Simulation summary

RuIr$_2$Ga$_3$ (Cmmm) was studied in r2SCAN, where its ⟨ε$_2$^inter⟩ (800–2500 nm) equals 14.